Calculated properties

tetragonal Zn2BC2 [I4/mmm] by PET-OMat-S (machine-learned potential) => volume of the unit cell 107.8 Å³, number of formula units Z 2
trigonal Eu2LiN [P-3m1] by r2SCAN => unit cell volume (8 atoms) 197.8 Å³
cubic Hf3MgN [Pm-3m] by r2SCAN => unit cell volume 87.67 Å³, number of formula units Z 1
cubic AuPtCaSr [F-43m] by LDA => cell volume 359.1 Å³, number of atoms in the cell 16, volume per atom 22.45 Å³
GeSe [C2/m] by r2SCAN+rVV10 => cell volume V 189.7 Å³, number of formula units Z 4
trigonal NbMoCN [P3m1] by PBEsol => volume of the conventional unit cell 41.81 Å³, number of atoms in the cell 4, volume per atom 10.45 Å³
trigonal Pt6Pd9Cs2Te30 [P-31m] by r2SCAN => unit cell volume 1280 Å³, number of atoms in the cell 47
layered LiVO2 [R-3m] by optB88-vdW => unit cell volume (hexagonal axes) 104.4 Å³, number of atoms in the cell 12